formula, symmetry, functional, result
Y2Sc4Si3O2, I4/mmm, r2SCAN, Y local moment 0.06 Bohr magnetons; Sc local moment 0.04 Bohr magnetons
VUBa2O6, R-3m, r2SCAN+U, U local moment 0.93 Bohr magnetons; V local moment 1.51 Bohr magnetons
SnRhY4, C2/c, r2SCAN, Rh local moment -0.06 Bohr magnetons
Fe2Bi2O7, Fd-3m, r2SCAN+U, Fe local moment 3.61 Bohr magnetons
La2CuPuS5, Cmc21, r2SCAN, Pu local moment 4.68 Bohr magnetons
Na2AcPuSe4, P2/m, r2SCAN+rVV10, Pu local moment 4.85 Bohr magnetons
Co2Ni5Pt, Immm, r2SCAN, Co local moment 2.04 Bohr magnetons; Pt local moment 0.27 Bohr magnetons
ULiRbSe3, P2_1/m, r2SCAN+rVV10, U local moment 1.98 Bohr magnetons